Computed values

| crystal | space group | system | measured | functional | remark | result |
|---|---|---|---|---|---|---|
| Ca$_2$ZnBiAs | P2$_1$/m, #11 | - | - | r2SCAN+rVV10 | - | single-crystal elastic constant C44 24.2 GPa; single-crystal elastic constant C55 9.5 GPa; single-crystal elastic constant C66 26.6 GPa; single-crystal elastic constant C15 9.2 GPa; single-crystal elastic constant C25 0.6 GPa; single-crystal elastic constant C35 -1.1 GPa |
| cubic aluminum arsenide | - | carbon–carbon complex ($\mathrm{C_{As}}$–$\mathrm{C_{As}}$) | - | hybrid DFT (HSE06) | shallow levels aren't counted | only thermodynamically stable charge state -2 e |
| ZrRuGa | P$\bar{6}$2m, #189 | - | - | DFT (r2SCAN) | - | bare Drude plasma energy 2.29 eV; lowest unscreened intraband plasma energy over electric-field directions 1.74 eV; energy of the lowest plasmon mode 18.82 eV; solar absorptance at zero transmittance 46 %; daylight transmittance of a 10 nm film 20 %; width of the energy range where the principal components of Re ε differ in sign 0.00 eV |
| ZnS | P63mc | - | ZnS (phase not stated): electronic permittivity 5.07 (300 K), refractive index 2.3 (approximate); ZnS (wurtzite, P63mc): size of the birefringence 0.004 (single crystal, at 1400 nm) | DFT (PBEsol) | - | lowest Γ-point phonon frequency excluding acoustic modes (imaginary reported as negative) 17.61 cm⁻¹; orientationally averaged electronic relative permittivity ε$_r$,∞ 6.088; directionally averaged long-wavelength refractive index 2.467; optical birefringence (extraordinary minus ordinary) 0.002 |
| BaB$_2$Se$_4$ | Cc, #9 | - | - | r2SCAN+rVV10 and r2SCAN | - | single-crystal elastic constant C46 -3.4 GPa |
| YOI | P4/nmm | - | - | r2SCAN+rVV10 | - | orientation-averaged dn/dp 38.02 10⁻³ per GPa; largest stress-optical coefficient 22.27 per TPa; maximum acousto-optic figure of merit M$_2$ for longitudinal waves 144.16 10⁻¹⁵ s³/kg; Brillouin figure (n⁷p²/ρv)_max 584 10⁻⁹ m² s/kg |
| AgMnIn$_4$S$_8$ | R3m, #160 | - | - | DFT (r2SCAN) | - | mass density 4.69 g cm⁻³ |
| Li(H$_2$SeO$_3$)(HSeO$_3$) (lithium trihydrogen selenite) | Pc, #7 | - | optical gap 4.9 eV (single crystal, 293 K, optical absorption edge), optical gap 4.9 eV (single crystal, 298 K, approximate value, optical absorption edge) | hybrid DFT (HSE06) | - | calculated E$_g$ (direct) 5.95 eV; calculated E$_{gap}$ with SO coupling 5.85 eV |
| Th2N2Te | I4/mmm | holes | - | HSE06+SOC | - | S (900 K, doping 1e+18 cm⁻³) 586 uV/K; S (900 K, doping 1e+19 cm⁻³) 392 uV/K; S (900 K, doping 1e+20 cm⁻³) 222 uV/K; S (900 K, doping 1e+21 cm⁻³) 105 uV/K |
| TlAgCdTe$_3$ | Cm, #8 | - | - | hybrid DFT (HSE06) | - | calculated E$_g$ (direct) 0.27 eV; calculated E$_{gap}$ with SO coupling 0.08 eV |
| Sr2Cu2TeSeF2 | P4mm | - | - | DFT (r2SCAN) | - | Se 4p orbital occupancy per atom 5.2; barycentre of the filled part of the Se 4p band referenced to the valence band edge E$_v$ -3.68 eV; F 2p orbital occupancy per atom 5.8; barycentre of the filled part of the F 2p band referenced to the valence band edge E$_v$ -6.34 eV |
| BaSrTiSe$_4$ | P2$_1$/m, #11 | - | - | hybrid DFT (HSE06) | - | atomic volume 30.6 Å^3/atom |